At the r²SCAN level, the (100) surface of Sr3In4Pb (Cmcm) (ending in Sr3In4Pb over Sr3In4Pb) shows an outward relaxation of surface In atoms relative to the slab center of 0.11 Å, an outward relaxation of surface Sr atoms relative to the slab center of 0.01 Å and an outward relaxation of surface Pb atoms relative to the slab center of -0.09 Å.
At the r²SCAN level, the Ruddlesden–Popper La₄Co₃O₁₀ (100) surface (P2₁/c) (O termination above La) shows an outward relaxation of surface O atoms relative to the slab center of -0.08 Å.
At the r²SCAN level, the La₃Sn₇ (010) surface (Cmmm) (Sn termination above La) shows an outward relaxation of surface Sn atoms relative to the slab center of -0.79 Å.
At the r²SCAN level, the BaZn₂Si₂ (103) surface (I4/mmm) (Zn termination above Si) shows an outward relaxation of surface Zn atoms relative to the slab center of -0.31 Å.
At the r²SCAN level, the beta-WO₃ (101) surface (Pbcn) (0.5 W (out of WO) termination above W₀.₅O (out of WO), 2 O, 2 O, WO, WO and 2 O) shows an outward relaxation of surface W atoms relative to the slab center of -0.96 Å.
At the r²SCAN+rVV10 level, the ordered MgTe₀.₇₅Se₀.₂₅ (114) surface (P-4m2) (Mg₄Te₃Se termination above Mg₄Te₃Se) shows an outward relaxation of surface Te atoms relative to the slab center of 0.23 Å and an outward relaxation of surface Se atoms relative to the slab center of -0.01 Å.
At the r²SCAN level, the CdSO₄ (112) surface (Cmcm) (O termination above O and O) shows an outward relaxation of surface O atoms relative to the slab center of -0.34 Å.
According to r²SCAN+rVV10, the (100) surface of CdTlSb (Pnma) (ending in Tl over Cd) has an outward relaxation of surface Tl atoms relative to the slab center of -0.08 Å.
According to r²SCAN+U, the ZrVO₄ (110) surface (C2/m) (O termination above O and V) has an outward relaxation of surface O atoms relative to the slab center of 0.04 Å.
According to r²SCAN, the YBiO₄ (001) surface (P2/c) (O termination above O and YBi) has an outward relaxation of surface O atoms relative to the slab center of -1.22 Å.
At the r²SCAN level, the ScZr₂ (110) surface (Cmcm) (ScZr termination above 2 Zr) shows an outward relaxation of surface Sc atoms relative to the slab center of -0.02 Å and an outward relaxation of surface Zr atoms relative to the slab center of -0.11 Å.
According to r²SCAN, the L21 Co₂VGa (110) surface (Co₂VGa termination above Co₂VGa) has an outward relaxation of surface Co atoms relative to the slab center of -0.10 Å, an outward relaxation of surface V atoms relative to the slab center of -0.05 Å and an outward relaxation of surface Ga atoms relative to the slab center of 0.14 Å.
At the r²SCAN level, the La₂CF₂ (0001) surface (P-3m1) (F termination above La) shows an outward relaxation of surface F atoms relative to the slab center of -0.05 Å.
At the r²SCAN level, the BaCuSi (100) surface (P2₁3) (Si termination above Ba) shows an outward relaxation of surface Si atoms relative to the slab center of -0.15 Å.
At the r²SCAN level, the GdTa₃O₉ (201) surface (C2/m) (Gd termination above 2 O) shows an outward relaxation of surface Gd atoms relative to the slab center of -0.26 Å.
At the r²SCAN level, the CaPt₂Al₂ (101) surface (I4/mmm) (a half-occupied layer of Ca termination above Al) shows an outward relaxation of surface Ca atoms relative to the slab center of -0.30 Å.